Simulation summary

At the MEAM (force field) level, TiNi4Al (F-43m) shows a unit cell volume of 294.8 Å³ and a number of atoms in the cell of 24.
At the r²SCAN+SOC level, Nb₄ZnC₂P (P-6m2) shows a unit cell volume of 113.0 Å³ and a number of formula units Z of 1.
At the DFT-r2SCAN level, NaZnHP₂O₇ (P-1) shows a unit cell volume of 257.8 Å³ and a number of formula units Z of 2.
According to DFT-PBEsol, Sr4BiSb (I4mm) has a unit cell volume (12 atoms) of 443.4 Å³ and a volume per atom of 36.95 Å³.
At the DFT-PBEsol level, CuAu-type ZrHg shows a unit cell volume of 40.94 Å³, a number of atoms in the cell of 2 and a volume per atom of 20.47 Å³.
At the DFT-r2SCAN level, Y2ScGaN4 (R-3m) shows a unit cell volume (hexagonal axes, 24 atoms) of 300.2 Å³ and a volume per atom of 12.51 Å³.
At the PET-MAD-S 1.6 (machine-learned potential) level, HfZrO4 (P-4m2) shows a unit cell volume (6 atoms) of 67.25 Å³.
According to r²SCAN+rVV10, MnAsSe₄ (P-1) has a unit cell volume (Z = 1) of 133.4 Å³.
At the DFT-r2SCAN level, CaBeB₂O₅ (P2₁/c) shows a unit cell volume of 327.2 Å³ and a number of formula units Z of 4.
At the DFT-r2SCAN level, InZrN₂ (P4/mmm) shows a unit cell volume (Z = 1) of 50.69 Å³.
At the DFT-r2SCAN level, Na₅Cm₄Si₄O₁₇ (I-4) shows a unit cell volume of 762.6 Å³, a number of atoms in the cell of 60 and a volume per atom of 12.71 Å³.
According to DFT-r2SCAN, BaMg2Au2 (I4/mmm) has a unit cell volume of 252.5 Å³ and a number of atoms in the cell of 10.
At the r²SCAN+rVV10 level, C₃₆H₁₆N₄O₂ (P-1) shows a unit cell volume (Z = 1) of 538.2 Å³ and a volume per atom of 9.280 Å³.
According to r²SCANh, CaCo₃O(PO₄)₃ (P2₁/m) has a unit cell volume (Z = 2) of 461.6 Å³.
According to DFT-r2SCAN, Sc₅ZrCu₄ (P4mm) has a unit cell volume (Z = 1) of 184.5 Å³.
At the DFT (LDA) level, Li2Sr (Fd-3m) shows a unit cell volume (Z = 8) of 703.1 Å³ and a volume per atom of 29.30 Å³.